DFT results

* strontium nickelate (SrNiO₃) (Pnma): r2SCAN+U theoretical density 5.36 g/cc, ΔE vs. competing phases -48 meV atom⁻¹
* a-Sb₃₉Ge₈Te₅₃: r2SCAN+rVV10 (remark: a learned potential made the glass) mass per unit volume 5.83 g/cc
* amorphous 43.9Ta₂O₅–56.1ZrO₂ (mol%): r2SCAN+rVV10 (remark: a learned potential made the glass) mass per unit volume 6.82 g/cc
* ruthenium dibromide (RuBr₂) (P3̄m1): rev-vdW-DF2 theoretical density 6.32 g/cc, ΔE vs. competing phases 184 meV atom⁻¹
* Co₃Ni (P6₃/mmc): DFT-r2SCAN theoretical density 9.24 g/cc, E_coh 4.70 eV/atom, N(EF) 0.50 per eV per atom
* amorphous 87.6SiO₂–12.4B₂O₃ (mol%): r2SCAN+rVV10 (remark: a learned potential made the glass) density (d) 2.144 g/cc, tensile modulus 54.537 GPa, mean cation coordination number 3.766, average bond length 1.575 Å, formation energy -2.876 eV/atom
* Mo3SCl7 (P3m1): r2SCAN+U+rVV10 theoretical density 3.61 g/cc
* GdAuGa₂ (Cmcm): DFT-r2SCAN theoretical density 10.58 g/cc, ΔE vs. competing phases 7 meV atom⁻¹, E_coh 3.98 eV/atom, N(EF) 0.29 per eV per atom
* CsTa14W2Si16N40 (Amm2): DFT-r2SCAN theoretical density 7.05 g/cc, ΔE vs. competing phases 36 meV atom⁻¹, E_coh 6.63 eV/atom, N(EF) 0.13 per eV per atom
* TlCoAsO₄ (P2₁): r2SCAN+U theoretical density 5.89 g/cc, ΔE vs. competing phases -9 meV atom⁻¹
* Fe₈₁B₁₄P₅ metallic glass: DFT-r2SCAN (remark: a learned potential made the glass) density (d) 7.300 g/cc, average CN 12.185, average bond length 2.496 Å, formation energy 0.001 eV/atom
* Cd4AlPTe4 (P21): r2SCAN+rVV10 theoretical density 5.44 g/cc, ΔE vs. competing phases 60 meV atom⁻¹, E_coh 2.76 eV/atom